Computed values

Ti2Ge2F15 (P3), (11-20) surface by r2SCAN+U+rVV10 (remark: perhaps lowered by a distortion) → E_surf 0.16 J/m^2
AuCu2PSe4 (I-42m, no. 121), (101) surface by DFT (r2SCAN) → E_surf 0.17 J/m^2
Mg3ZnO4 (Imm2), (100) surface, 3.5 Å film by hybrid DFT (HSE06) → E_surf 1.16 J/m^2
Fe7TaC (Cmmm, no. 65), (130) surface by DFT (r2SCAN) → E_surf 2.31 J/m^2
NiIr3Si2 (P21/m), (001) surface, no spin by DFT (r2SCAN) → E_surf 2.19 J/m^2
Ru2Cr (C2/m, no. 12), (100) surface, 13.9 Å film by DFT (r2SCAN) → E_surf 2.85 J/m^2
Sn6S5 (C2/m, no. 12), (11-1) surface by r2SCAN+rVV10 → E_surf 0.25 J/m^2
Ga3Zr2 (Fdd2, no. 43), (111) surface by r2SCAN+rVV10 → E_surf 2.00 J/m^2